Computed values

compound & functional & result \\
\hline
orthorhombic SrSnO$_3$(010) on top of cubic ZnGa$_2$O$_4$(100) & r2SCAN+rVV10 & minimum interfacial distance 1.91 Å \\
P3121 GeO2(10-10) on Fd-3m Si(110) & r2SCAN+rVV10 & minimum interfacial distance 1.65 Å \\
Fm-3m Ir2P(110) on Fd-3m Bi2Sn2O7(110) & r2SCAN+rVV10 & minimum interfacial distance 1.58 Å; interface dipole Δ 0.24 eV \\
P42/mnm IrO2(101) on C2/m Al2O3(100) & r2SCAN+rVV10 & minimum interfacial distance 1.81 Å; interface dipole Δ 0.684 eV \\
P63/mmc Ta3AlC2(0001) on R-3c AlF3(0001) & r2SCAN+rVV10 & minimum interfacial distance 1.79 Å; interface dipole Δ -1.94 eV \\
hexagonal SrAg$_5$(0001) on top of rhombohedral B$_6$P(0001) & r2SCAN+rVV10 & minimum interfacial distance 2.21 Å; interface dipole Δ -1.73 eV \\
I4/mmm TiAl3(101) on F-43m CdTe(110) & r2SCAN+rVV10 & minimum interfacial distance 2.57 Å; interface dipole Δ 0.290 eV \\
Fm-3m Pt(100) on F-43m DyNiSb(100) & r2SCAN+rVV10 & minimum interfacial distance 2.45 Å; interface dipole Δ 2.15 eV \\
rhombohedral Sb(0001) on top of cubic AlSb(110) & r2SCAN+rVV10 & minimum interfacial distance 2.70 Å; interface dipole Δ -0.33 eV \\
hexagonal Tm(0001) on top of orthorhombic SrSi$_6$N$_8$(010) & r2SCAN+rVV10 & minimum interfacial distance 2.16 Å; interface dipole Δ -0.92 eV \\
cubic Co$_2$FeSi(100) on top of cubic KH(100) & r2SCAN+rVV10 & minimum interfacial distance 1.74 Å; interface dipole Δ 3.95 eV \\
cubic TbAs(100) on top of rhombohedral NaYS$_2$(10$\bar{1}$4) & r2SCAN+rVV10 & minimum interfacial distance 2.81 Å; interface dipole Δ 0.572 eV \\
tetragonal Zr$_2$Si(101) on top of hexagonal ZnO(10$\bar{1}$0) & r2SCAN+rVV10 & minimum interfacial distance 2.04 Å; interface dipole Δ -1.07 eV \\
P6/mmm CoSn(10-10) on Fm-3m MgO(100) & r2SCAN+rVV10 & minimum interfacial distance 2.11 Å; interface dipole Δ 1.33 eV \\
cubic ScPt$_3$(100) on top of cubic CaS(100) & r2SCAN+rVV10 & minimum interfacial distance 2.58 Å; interface dipole Δ 1.29 eV \\
P-43m Cu3TaS4(100) on C2/c Bi2Ti4O11(100) & r2SCAN+rVV10 & minimum interfacial distance 1.87 Å \\